Calculated properties

1. Cu3Sn (P63/mmc): PBE volume of the conventional unit cell (Z = 2) 116.8 Å³
2. ZrVMn (Amm2): r2SCAN volume of the conventional unit cell (Z = 8) 395.0 Å³, volume per atom 16.46 Å³
3. Li2MgF4 (P4122): r2SCAN+rVV10 volume of the conventional unit cell 276.1 Å³, number of formula units Z 4
4. C4H9FNO3P (P212121): r2SCAN+rVV10 volume of the conventional unit cell 629.3 Å³, number of atoms in the cell 76
5. ditin trioxide (Sn2O3) (R-3): HSE06 volume of the conventional unit cell (hexagonal axes) 564.9 Å³, number of formula units Z 6
6. Mg8Rh4BeB23 (Pm): r2SCAN volume of the conventional unit cell (36 atoms) 339.5 Å³, volume per atom 9.430 Å³
7. As2S2Se (R-3m): PET-OMat-S+D3(BJ) (machine-learned potential) volume of the conventional unit cell (hexagonal axes, 15 atoms) 315.4 Å³, volume per atom 21.03 Å³
8. Sr5Br8Cl2 (P4/n): r2SCAN+rVV10 volume of the conventional unit cell 908.4 Å³, number of formula units Z 2, volume per atom 30.28 Å³
9. WRhCo2 (P4/mmm): PBEsol volume of the conventional unit cell (Z = 1) 48.64 Å³
10. LaZrBi (P4/nmm): N12 volume of the conventional unit cell 172.2 Å³, number of formula units Z 2, volume per atom 28.71 Å³
11. TiNb3O8 (Immm): r2SCAN volume of the conventional unit cell (Z = 2) 274.8 Å³
12. caesium bismuth telluride (CsBi4Te6) (C2/m): PBE volume of the conventional unit cell 3406 Å³, number of atoms in the cell 88, volume per atom 38.71 Å³
13. MgZr2Pt2 (P4/mbm): r2SCAN volume of the conventional unit cell (Z = 2) 194.2 Å³
14. Sn2Ge5Si (P3m1): PBEsol volume of the conventional unit cell 202.5 Å³, number of formula units Z 1, volume per atom 25.31 Å³
15. VPd3Ni2Ge3 (Amm2): SevenNet-l3i5 (machine-learned potential) (remark: doubtful: it relaxed to a cell whose proportions differ from the given one's by over 8%) volume of the conventional unit cell (Z = 2) 256.2 Å³, volume per atom 14.23 Å³
16. Li3AgY4Se8 (P-3m1): PET-OMAD-S (machine-learned potential) volume of the conventional unit cell 362.1 Å³, number of atoms in the cell 16
17. La3Zn2Al (P4/mmm): PBEsol volume of the conventional unit cell 152.9 Å³, number of atoms in the cell 6
18. α-quartz-type beryllium difluoride: r2SCAN volume of the conventional unit cell 97.47 Å³, number of atoms in the cell 9
19. WSnSi2O8 (I-4m2): PET-MAD-S 1.6 (machine-learned potential) volume of the conventional unit cell (Z = 2) 253.8 Å³
20. SnSi4C3Ge2 (Imm2): GFN1-xTB (tight binding) volume of the conventional unit cell (Z = 2) 326.8 Å³
21. U2CoPtSn (Pmc21): PET-OMat-S (machine-learned potential) (remark: doubtful: it relaxed to a cell whose proportions differ from the given one's by over 8%) volume of the conventional unit cell (10 atoms) 203.1 Å³